Compound	Symmetry	Functional	Remark	Result
Nb2CAs MAX phase	-	DFT-r2SCAN	-	Nb 4d projected DOS at the Fermi level (states/eV per Nb atom) 0.53; C 2p projected DOS at the Fermi level (states/eV per C atom) 0.078; As 4s projected DOS at the Fermi level (states/eV per As atom) 0.016; As 4p projected DOS at the Fermi level (states/eV per As atom) 0.15
GeSi7	P-43m, No. 215	r2SCAN+SOC	The undoped crystal's own electrons and holes change the coefficient by 10 μV/K or more up to 10¹⁸ per cm³ at 600 K and up to 10¹⁹ at 900 K, and the second set's often at heavier doping and lower temperature too. Those values hang on the gap, and on giving electrons and holes the same relaxation time. r2SCAN usually makes a gap too narrow. HSE06 gives these bands a gap of 0.94 eV	intrinsic carrier concentration at 300 K 1.7e+14 cm⁻³; intrinsic carrier concentration at 600 K 1.5e+17 cm⁻³; intrinsic carrier concentration at 900 K 2.1e+18 cm⁻³